Compound	Space group	Method	Result
Sr2TiSnO6	I4/m	DFT-LDA	cell volume V (20 atoms) 245.3 Å³; volume per atom 12.26 Å³
ordered HgS0.8Te0.2	I-4m2	Stillinger-Weber (force field)	unit-cell volume (20 atoms) 532.2 Å³; volume per atom 26.61 Å³
Hf2O3	C2/m	r2SCAN meta-GGA	volume of the conventional unit cell 257.3 Å³; number of formula units Z 4
NaCdF4	P2_1/c	r2SCAN meta-GGA	volume of the unit cell 176.6 Å³; number of formula units Z 2
A15 V3Sn	Pm-3n	DFT-LDA	cell volume V 115.2 Å³; number of formula units Z 2
NiReF6	I4/m	r²SCAN+U	conventional cell volume (16 atoms) 230.6 Å³
Ca2CdZnSe2S2	C2	r²SCAN+D3(BJ)-ATM	cell volume 443.7 Å³; number of formula units Z 2
Pb7MgTi8O24	Pm-3m	HSE06 hybrid DFT	unit cell volume 477.2 Å³; number of formula units Z 1
ZrTaSnSe6	P3m1	r²SCAN+D3(BJ)	volume of the unit cell (9 atoms) 220.8 Å³
LiZn2GaS4	I-42m	HSE06 hybrid DFT	unit cell volume 318.5 Å³; number of formula units Z 2; volume per atom 19.91 Å³
MgHf2ZnAl8	Pmmm	r2SCAN meta-GGA	conventional cell volume 201.0 Å³; number of formula units Z 1
full-Heusler ScNi2Sn	-	DFT (PBEsol)	unit cell volume 235.2 Å³; number of formula units Z 4; volume per atom 14.70 Å³
MoSTe	R3m	PBE+D3(BJ)	unit-cell volume (hexagonal axes, Z = 3) 181.2 Å³; volume per atom 20.14 Å³
CsTiON	Pbca	r2SCAN meta-GGA	cell volume V (64 atoms) 1242 Å³
Ti4TaC5	I4/m	r²SCAN+SOC	conventional cell volume 206.8 Å³; number of atoms in the cell 20
HfTiMn4	F-43m	DFT (PBEsol)	unit cell volume 310.1 Å³; number of formula units Z 4
InAlBi2	R3m	DFT (PBEsol)	conventional cell volume (hexagonal axes) 418.7 Å³; number of formula units Z 3
AlInGa2S4Se2	P1	vdW-DF2	unit cell volume 261.9 Å³; number of formula units Z 1
Al5NAs4	Cm	r2SCAN meta-GGA	volume of the conventional unit cell 393.7 Å³; number of formula units Z 2
NbZn2Al3	P4/mmm	DFT (PBEsol)	unit cell volume 94.22 Å³; number of formula units Z 1
LaCoC	P2_1/c	r2SCAN meta-GGA	unit cell volume 186.9 Å³; number of formula units Z 4
Ba2PCl	R-3m	r²SCAN+rVV10	cell volume (hexagonal axes, Z = 3) 417.4 Å³
C16H4Cl4N4	P-1	r²SCAN+D3(BJ)	unit cell volume (28 atoms) 350.3 Å³
ScHf2N	Cmmm	r²SCAN+SOC	volume of the conventional unit cell (Z = 2) 141.6 Å³